Compound; Symmetry; Functional; K_0 [GPa]
Mn2DyGe2; I4/mmm; r²SCAN; 86
HgZn4TeS4; P1; PET-OMAD-S (machine-learned potential); 65
C2H4NaO6P; P2/c; r²SCAN+rVV10; 25
Zn4HfAg; P6/mmm; GGA-PBEsol; 112
Rb2IBrF2; Cmcm; N12; 16
La2B3Cl; P-6m2; r²SCAN; 76